DFT results

Nb₄CN₃ (space group Pm3̄m) by rVV10 -> volume of the unit cell (8 atoms) 91.44 Å³
Rh₂LuB₂C (space group I4/mmm) by r2SCAN -> volume of the unit cell 144.1 Å³, number of formula units Z 2
Au₃Ag₃La₂Ca (space group P6̄2m) by HSE06 -> volume of the unit cell (Z = 1) 220.9 Å³, volume per atom 24.55 Å³
gallium phosphide by PBEsol+D3(BJ) -> volume of the unit cell 161.0 Å³, number of atoms in the cell 8, volume per atom 20.12 Å³
Rb3BiV2O8 (space group P-3m1) by r2SCAN -> volume of the unit cell (Z = 1) 251.0 Å³
MgAgAs-type PdDySb by r2SCAN -> volume of the unit cell 281.6 Å³, number of atoms in the cell 12, volume per atom 23.47 Å³
Ge4WPbO8 (space group P2/m) by PBEsol -> volume of the unit cell (Z = 1) 222.1 Å³
PbIn₂ZnAs₄ (space group I4̄2m) by SG4 -> volume of the unit cell 435.3 Å³, number of atoms in the cell 16
LaNaCs₂Br₅Cl (space group I4mm) by PBEsol -> volume of the unit cell 737.3 Å³, number of formula units Z 2
Hf₃Sc₂YN₆ (space group C2/m) by r2SCAN -> volume of the unit cell 286.6 Å³, number of atoms in the cell 24
TcSrN₃ (space group C2/c) by r2SCAN -> volume of the unit cell (Z = 8) 662.8 Å³
Mg2Rh3Al (space group Cmmm) by r2SCAN -> volume of the unit cell (12 atoms) 169.4 Å³
MgSe₂ (space group I4/mcm) by PBEsol -> volume of the unit cell 245.7 Å³, number of formula units Z 4
CaEu₂B₂O₆ (space group R3̄m) by r2SCAN -> volume of the unit cell (hexagonal axes) 423.7 Å³, number of formula units Z 3
Mg₅S₄Se (space group R3m) by PET-OMAD-S+D3(BJ) (machine-learned potential) -> volume of the unit cell (hexagonal axes, 30 atoms) 675.7 Å³, volume per atom 22.52 Å³
delafossite CoPtO₂ by PBEsol -> volume of the unit cell (hexagonal axes) 120.9 Å³, number of formula units Z 3
Nb₅BaKO₉ (space group P4mm) by r2SCAN -> volume of the unit cell 210.6 Å³, number of formula units Z 1, volume per atom 13.16 Å³
Lu₃SbSe₆ (space group Fdd2) by r²SCAN+rVV10 -> volume of the unit cell (80 atoms) 2182 Å³
tetragonal pentavanadium trisilicide by r2SCAN -> volume of the unit cell 410.6 Å³, number of formula units Z 4
ZnAg₂Sc (space group Fm3̄m) by PBEsol -> volume of the unit cell 271.2 Å³, number of atoms in the cell 16
Bi₂Mg₂Sr (space group P3̄m1) by r²SCAN+SOC -> volume of the unit cell (Z = 1) 160.1 Å³
BeZn₃S₄ (space group P4̄3m) by r²SCAN+rVV10 -> volume of the unit cell (Z = 1) 144.3 Å³
CaCu5-type lanthanum pentanickel by revPBE+D3 -> volume of the unit cell (6 atoms) 82.14 Å³
GaZr₄B (space group P4/mcc) by PBEsol -> volume of the unit cell (12 atoms) 213.7 Å³